According to r²SCAN+U, orthorhombic CaMn2F6 (Pmn2_1) has a formation enthalpy of -3.31 eV/atom.